{"formula": "Co3 Fe1 Pt1", "sg": "P21/m, #11", "xc": "r2SCAN", "unit-cell volume (10 atoms) [Å³]": 120.8}
{"formula": "InGaAl4P2As4", "sg": "Cm", "xc": "AM05", "unit-cell volume [Å³]": 549.1, "number of formula units Z": 2, "volume per atom [Å³]": 22.88}
{"formula": "Ag1 In1", "sg": "P4/mmm, #123", "xc": "r2SCAN", "unit-cell volume (2 atoms) [Å³]": 40.86, "volume per atom [Å³]": 20.43}
{"formula": "B2 Cr1 V1", "sg": "Amm2, #38", "xc": "PET-OMat-S (machine-learned potential)", "unit-cell volume (Z = 2) [Å³]": 69.48}
{"formula": "Ge3 Si1", "sg": "P-4m2, #115", "xc": "Tersoff (force field)", "unit-cell volume (4 atoms) [Å³]": 87.74, "volume per atom [Å³]": 21.94}
{"formula": "B1 Ni3", "sg": "Pnma, #62", "xc": "revPBE", "unit-cell volume (16 atoms) [Å³]": 154.1}
{"formula": "As4 Cd1 Pb2 Zn1", "sg": "I-4, #82", "xc": "r²SCAN+rVV10", "unit-cell volume [Å³]": 445.6, "number of atoms in the cell": 16, "volume per atom [Å³]": 27.85}
{"formula": "Rb2NaBN2", "sg": "I4/mmm", "xc": "r2SCAN", "unit-cell volume (12 atoms) [Å³]": 257.9}
{"formula": "Ag1 O2 Y1", "sg": "P63/mmc, #194", "xc": "MS-PBEl", "unit-cell volume [Å³]": 134.2, "number of atoms in the cell": 8}
{"formula": "N6 Nb1 Ta5", "sg": "I4/mmm, #139", "xc": "PET-OMAD-S (machine-learned potential)", "unit-cell volume [Å³]": 298.2, "number of atoms in the cell": 24}
{"formula": "Sc3VO6", "sg": "R-3", "xc": "r²SCAN+U", "unit-cell volume (hexagonal axes, Z = 6) [Å³]": 690.0}
{"formula": "O2 Sr1", "sg": "Immm, #71", "xc": "HSE06", "unit-cell volume [Å³]": 91.35, "number of formula units Z": 2}
{"formula": "Al1 Ga1 N1 P1", "sg": "R3m, #160", "xc": "PET-MAD-S 1.6 (machine-learned potential)", "unit-cell volume (hexagonal axes) [Å³]": 185.9, "number of formula units Z": 3}
{"formula": "Co2 Ni1 Si6", "sg": "P-3m1, #164", "xc": "GFN1-xTB (tight binding)", "unit-cell volume [Å³]": 125.9, "number of atoms in the cell": 9}
{"formula": "Ba1 H6 Li1 Na1 Sr1", "sg": "I-4m2, #119", "xc": "PBE", "unit-cell volume (20 atoms) [Å³]": 265.6, "volume per atom [Å³]": 13.28}
{"formula": "Ca1 La2 O6 Zr1", "sg": "R3, #146", "xc": "SevenNet-l3i5 (machine-learned potential)", "unit-cell volume (hexagonal axes, Z = 3) [Å³]": 463.4}
{"formula": "Na2 O3 Si1", "sg": "Cmc21, #36", "xc": "HSE06", "unit-cell volume (24 atoms) [Å³]": 308.9}
{"formula": "TaNb6Pt", "sg": "Pm-3", "xc": "r2SCAN", "unit-cell volume (Z = 1) [Å³]": 142.7}
{"formula": "Rb4HI3", "sg": "P2/c", "xc": "r²SCAN+rVV10", "unit-cell volume [Å³]": 707.2, "number of formula units Z": 2}
{"formula": "In4GaPb5", "sg": "P4/m", "xc": "r2SCAN", "unit-cell volume [Å³]": 281.6, "number of formula units Z": 1}
{"formula": "hcp Al", "sg": "P63/mmc, #194", "xc": "HSE06", "unit-cell volume (2 atoms) [Å³]": 32.81, "volume per atom [Å³]": 16.40}
{"formula": "ZnBi2", "sg": "P-3m1", "xc": "vdW-DF2", "unit-cell volume (Z = 1) [Å³]": 101.9}
{"formula": "LiYS2", "sg": "I41/amd", "xc": "HSE06", "unit-cell volume [Å³]": 327.4, "number of formula units Z": 4}
{"formula": "Ge1 La3 Pd5", "sg": "Imma, #74", "xc": "r2SCAN", "unit-cell volume (36 atoms) [Å³]": 769.7}